Computed values

Formula, Space group, Case, Theory, Remark, Result
tetragonal Al2 Ca2 Pd5 Sn1, P4/mbm, -, DFT-r2SCAN, -, width of hyperbolic range 0.00 eV; mean interband ε2 from 800 to 2500 nm 39
orthorhombic Os1 Re2 Zn1 Zr2, Cmcm, -, DFT-r2SCAN, -, energy of formation -0.4 eV per atom
monoclinic Bi1 Br6 Cs2 In1, P21/c, -, r²SCAN shifted to the HSE06 gap+SOC, -, calculated onset above band gap 0.00 eV; onset of direct absorption at 10 per μm 1.67 eV; direct absorption at 589 nm 24 per μm; efficiency of an ideal solar cell 0.5 μm thick by direct absorption 13.6 %
Sr2PrCu2GaO7, Ima2, -, DFT-r2SCAN, -, mean electron mass 0.98 electron masses
orthorhombic Ga1 Ge1 La1 Zn2, Imm2, -, DFT-r2SCAN, -, quadrupole coupling size (Ga) 26.7 MHz; highest NQR line (Ga) 13.9 MHz; field gradient Vzz (Ge) -3.68 ×10²¹ V/m²; field gradient's asymmetry (Ge) 0.39; quadrupole coupling size (Ge) 17.4 MHz; highest NQR line (Ge) 2.87 MHz
orthorhombic Ca1 N4 Ni1 Ta2, Cmcm, -, DFT-r2SCAN, -, quadrupole coupling size (Ni) 8.42 MHz; highest NQR line (Ni) 4.65 MHz; field gradient Vzz (Ta) 6.29 ×10²¹ V/m²; field gradient's asymmetry (Ta) 0.98; quadrupole coupling size (Ta) 482 MHz; highest NQR line (Ta) 92.6 MHz
trigonal Mo2 S4 Se2 Si1, P3m1, -, r²SCAN+rVV10, -, lattice thermal conductivity in its best direction at 300 K by the Boltzmann equation in r2SCAN 57.07 W/(m K)
hexagonal Cr6 Ge1 Sn1, P-6m2, superlattice with 1/1 periodicity, optB86b-vdW, -, density of states within about 0.4 eV of the Fermi level 1.261 states/eV per atom
monoclinic Au2 Bi2 Ca1, P21/m, -, r²SCAN+rVV10, -, volume 27 Å³ per atom
orthorhombic F4 Mg1 Sr1, Cmcm, "(001) surface, terminated by a half-occupied layer of F over SrMgF, from the bulk band edges", DFT-r2SCAN, -, surface ionization energy 8.5 eV
monoclinic Al2 In1 N5 Sc2, C2/m, -, DFT-PBEsol, -, lowest optical phonon at the zone centre (negative if imaginary) 160.7 cm⁻¹; mean electronic relative permittivity 7.871; mean lattice thermal conductivity at 300 K 7.637 W/(m K); mean lattice thermal conductivity at 300 K with a single isotope of each element 7.640 W/(m K); long-wavelength refractive index (mean over directions) 2.805
Y4Ru2Cu, R-3m, -, DFT-r2SCAN, -, permittivity at 633 nm (ε1) -4.0; permittivity at 633 nm (ε2) 21
cubic Au1 Fe4 Mo1, F-43m, -, TM, doubtful: it includes the strain energy of another functional's geometry, energy of formation 0.1 eV per atom
CsGdSeS, P2/m, 1 + 1 superlattice, HSE12s, -, largest spin moment on one atom 7.041 μB
wurtzite AlN, P63mc, -, "full matrix elements in PBEsol, on HSE06's bands", -, hole mobility from full matrix elements 58 cm²/(V s)
hexagonal Ba2 Bi2 O1 Zn2, P63/mmc, "single Bi ↔ Zn site swap, charge: 0", r²SCAN+rVV10, -, energy to exchange two nearby atoms 2.51 eV
Cs2TlCl3, R-3c, -, r²SCAN+SOC, -, valence spin splitting 0.00 meV; valence spin splitting coefficient α 0.00 eV Å; conduction spin splitting 0.00 meV; conduction spin splitting coefficient α 0.00 eV Å
orthorhombic Ge1 Pt1 S1, Pca21, -, DFT-r2SCAN, -, net moment 0.0 μB per atom
stannite Cu2CdSnSe4, -, -, vdW-DF3-opt2, -, energy of formation -0.3 eV per atom
Sr6Cr2RuO12, C2/m, -, DFT-r2SCAN, -, net moment 0.1 μB per atom
rhombohedral Bi4 Ir4 S3 Se1, R3, -, DD-r²SCANH, -, calculated band gap 1.1 eV
monoclinic Al1 S3 Y6, P21/m, -, r²SCAN+rVV10, -, rms Fermi velocity 2.17 ×10⁵ m/s; highest plasma frequency 2.20 eV
Sc12C5S, C2/m, -, DFT-r2SCAN, -, net moment 0.0 μB per atom
monoclinic In2 S3 Te1 Zn1, P2/m, absolute temperature 600 K, r²SCAN+rVV10, -, lattice thermal conductivity (a) 2.4 W/(m K); lattice thermal conductivity (b) 2.9 W/(m K); lattice thermal conductivity (c) 0.81 W/(m K)